DFT results

According to DFT-r2SCAN, Ca6Pd5Sn (Immm) has a reflectivity at 450 nm of 49 %, a reflectivity at 550 nm of 67 %, a reflectivity at 633 nm of 72 % and a reflectivity at 650 nm of 73 %.

According to DFT-r2SCAN, Ti4TaN4 (I4/m) has a shear modulus of 160 GPa and a Young's modulus of 401 GPa.